Simulation summary

At the r²SCAN level, CsKHfO3 (Cmcm, orthorhombic) shows an average partial charge on cesium by Bader partitioning of 0.83 e, an average partial charge on potassium by Bader partitioning of 0.83 e, an average partial charge on hafnium by Bader partitioning of 2.54 e and an average partial charge on oxygen by Bader partitioning of -1.40 e.
At the r2SCAN+rVV10 level, TlCu2BrCl2 (P21/m, monoclinic) shows an electron effective mass along a direction 11° from [001] of 0.44 m₀, an electron effective mass along [010] of 0.68 m₀ and an electron effective mass at 11° from the normal to the bc plane of 0.89 m₀.
At the r²SCAN level, Ca4Au3 (R-3m, rhombohedral) shows a reflection dip wavelength λ_dip of 410 nm and a R at the reflectance dip of 23 %.
At the r²SCAN level, 119Sn Mössbauer spectroscopy of ZrVSn (I4/mmm, tetragonal) shows an isomeric shift of Sn referred to CaSnO3 or SnO2 of 1.66 mm/s, a tin quadrupole splitting Δ of 0.01 mm/s, a tin electric field gradient (Vzz) of -0.167 ×10²¹ V/m² and a Sn quadrupolar asymmetry parameter ηQ of 0.00.